Task: estimate the SevenNet-l3i5 (machine-learned potential) result for chalcopyrite AgAlSe2 in I-42d (+0.5% biaxial strain in the (001) plane).
Answer: strain energy E_s 0.185 meV/atom and average in-plane stress (σ_xx + σ_yy)/2 (tensile > 0) 0.234 GPa